First-principles data

DFT (r2SCAN) gives Na$_2$FrF$_3$ (I4/mmm) a calculated smallest direct band-gap energy E$_g$,dir of 6.35 eV, a calculated band gap with SOC of 5.95 eV and a calculated SOC-corrected minimum direct gap of 6.16 eV.
r2SCAN+rVV10 gives SnRbSbSe$_3$ (P2$_1$/m) a principal EFG component V$_{zz}$ at the Rb site of -3.64 ×10²¹ V/m², a η of the EFG at Rb of 0.47, an abs(C$_Q$) for Rb of 11.7 MHz, a highest-frequency Rb NQR line of 6.09 MHz, a principal EFG component V$_{zz}$ at the Sn site of -11.1 ×10²¹ V/m² and a η of the EFG at Sn of 0.06.
r2SCAN with HSE06 band edges gives N$_{\mathrm{O}}$ in monoclinic wolframite scandium niobate (4g site at (0.28, 0.39, 0.06), under growth conditions most favorable to the defect) (remark: further charges may be stable) a defect formation energy ΔH$_D$,q (q = +3, E$_F$ = E$_V$) of -2.76 eV, a defect formation energy ΔH$_D$,q (q = +2, E$_F$ = E$_V$) of -0.75 eV, a defect formation energy ΔH$_D$,q (q = +1, E$_F$ = E$_V$) of 0.93 eV, a defect formation energy ΔH$_D$,q (q = 0, E$_F$ = E$_V$) of 2.74 eV and a defect formation energy ΔH$_D$,q (q = -1, E$_F$ = E$_V$) of 4.81 eV.
DFT (r2SCAN) predicts that RhYLaGe (Amm2) has a D(E) averaged from about 0.2 eV below to about 0.2 eV above E$_F$ of 0.633 states/eV per atom, a Fermi velocity averaged over the Fermi surface of 3.189 10⁵ m/s, a Drude plasma energy ħω_p averaged over directions of 2.796 eV and a ρ$_{0λ}$ averaged over transport directions of 22.72 10⁻¹⁶ Ω m².
HSE12s predicts that ZrSc$_2$N$_3$ (Immm) (uniaxial strain ∥ [010]: -1.5%) has a volume of 11.3 Å3/atom.
DFT (LDA) gives Mn$_{\mathrm{Mg}}$ (13-fold site) in Ag$_2$RhMg$_3$ (P4/mmm) (1 in every 12 substituted) a D(E) averaged from about 0.4 eV below to about 0.4 eV above E$_F$ of 0.334 states/eV per atom, a spin polarisation in the vicinity of the Fermi level of 2.31 %, a net spin magnetic moment per cell of 3.925 Bohr magnetons and a maximum spin magnetic moment on a single atom of 3.651 Bohr magnetons.
DFT (r2SCAN) predicts that monoclinic Cu2SiS3 (Cc) has a maximum longitudinal piezoelectric coefficient e$_{33}$* of 0.17 C/m2, a max. longitudinal piezo coefficient d of 1.3 pC/N, a max. piezo charge constant d (shear mode) of 2.0 pC/N, a hydrostatic piezoelectric strain coefficient (magnitude) of 0.9 pC/N, a piezoelectric voltage constant g$_{33}$ maximized over crystal orientation of 16.7 mV m/N and a highest thickness coupling coefficient k_t² of 0.2 %.
hybrid DFT (HSE06) gives In$_2$Rh (Cmc2$_1$) (uniaxial strain ∥ [001]: -3%) a volume of 21.9 Å3/atom.
DFT (r2SCAN) gives Hg$_2$Au$_2$RbCs (P$\bar{3}$m1) a heat of formation of -0.31 eV atom⁻¹.
r2SCAN+rVV10 predicts that Rh$_2$Ba$_6$PBr$_3$ (C2/m) has an electron effective mass for density of states calculations of 1.7 m0, an effective DOS N$_c$ (T = 300 K) of 5.6e+19 per cm³, an energy distance from the lowest conduction band to the next of 0.43 eV, a hole effective mass m$_h$* of 3.0 m0, a m$_h$* (DOS) of 4.3 m0 and a N$_v$ at 300 K of 2.2e+20 per cm³.
r2SCAN+rVV10 with HSE06 band edges predicts that V$_{\mathrm{Al}}$ in AlInTe$_3$ (Cc) (at the chemical potential limit most favorable to the defect) has a formation energy ΔE$_f$ with the Fermi level at the center of the bandgap of 1.05 eV.
GLLB-SC predicts that Al3N2As (Cmc21) has an average electron effective mass of 0.38 m0.
DFT-PBEsol gives the (110) facet of Ga$_2$ZnBa$_8$ (C2/m) (slab thickness = 5.5 Å) a D(E) averaged from about 0.2 eV below to about 0.2 eV above E$_F$ of 1.026 states/eV per atom.
r2SCAN with HSE06 band edges predicts that Ti$_3$Sb deposited on 6H-SiC (0001) (remark: this method failed its lab check) has a barrier height Φ$_{Bn}$ of 0.75 eV and a barrier height Φ$_{Bp}$ of 2.15 eV.
hybrid DFT (HSE06) predicts that Ag$_2$SiTe$_3$ (P2$_1$/c) has a calculated E$_g$ (direct) of 1.348 eV.
DFT (r2SCAN) gives Al$_6$PdSr (P4/mmm) an imaginary part of the dielectric constant due to interband transitions at 3 eV of 17 and an imaginary part of the dielectric constant due to interband transitions at 5 eV of 4.5.
DFT (r2SCAN) gives Cu4In3AlSe8 (P1) a bulk/shear modulus ratio of 2.54, a speed of sound (longitudinal) of 4.21 km s⁻¹, a shear sound velocity of 2.14 km s⁻¹, a Debye-averaged speed of sound of 2.40 km s⁻¹, a Debye characteristic temperature of 248 K and a theoretical minimum κ$_L$ of 0.57 W/(m K).
DFT (r2SCAN) gives SnZnGe$_2$O$_6$ (C2/c) a principal EFG component V$_{zz}$ at the Zn site of 10.6 ×10²¹ V/m², a η of the EFG at Zn of 0.64, an abs(C$_Q$) for Zn of 31.4 MHz, a highest-frequency Zn NQR line of 8.81 MHz, a principal EFG component V$_{zz}$ at the Sn site of -22.3 ×10²¹ V/m² and a η of the EFG at Sn of 0.45.
DFT (r2SCAN) predicts that a-Al$_2$O$_3$ with a crystalline Ta$_3$ScN$_4$ metal gate (remark: a learned potential made the glass) has a vacuum WF of the gate electrode with the dielectric removed of 4.027 eV and a W$_{sep}$ (unrelaxed) of 1.118 J/m².
DFT (r2SCAN) gives the Mössbauer hyperfine parameters of 155Gd in FeGd$_3$O$_6$ (Cmc2$_1$) a mean isomer shift δ with respect to a source in SmPd$_3$ of 0.52 mm/s.
PET-OMAD-S (machine-learned potential) predicts that wurtzite aluminum nitride (P6$_3$mc) (uniaxial strain ∥ [0001]: -1%) has an E$_{strained}$ − E$_{unstrained}$ of 1.106 meV atom⁻¹ and a σ (uniaxial, tension positive) of -3.208 GPa.
DFT (r2SCAN) predicts that the (100) facet of Be$_2$PN$_3$ (Cmc2$_1$) (outermost layer Be, subsurface N) has a surface energy of 1.66 J/m².
r2SCAN+rVV10 predicts that InLiCl$_4$ (C2/m) has an indium 5s occupation number per atom of 0.8, an occupied In 5s band centre relative to the VBM of -5.77 eV, an indium 5p occupation number per atom of 1.4, a chlorine 3p occupation number per atom of 5.5 and an occupied Cl 3p band centre relative to the VBM of -1.43 eV.
DFT-PBEsol gives GaPtTiLi (F$\bar{4}$3m) (remark: without LO-TO splitting) an ω$_{max}$(Γ) of 421 cm^-1.